Calculated properties

Compound  Symmetry  Theory  Result
Sn3Si3CGe5  P3m1  PBEsol  cell volume V (Z = 1) 271.3 Å³; volume per atom 22.61 Å³
SrPdNiGa5  Imm2  PET-OMat-S (machine-learned potential)  cell volume V (16 atoms) 297.5 Å³; volume per atom 18.59 Å³
2H-lead(II) iodide  P-3m1  PBE+D3(BJ)  unit-cell volume (3 atoms) 125.3 Å³; volume per atom 41.78 Å³
RbMo2F7  I4/mmm  r2SCAN+U  volume of the unit cell (Z = 2) 277.4 Å³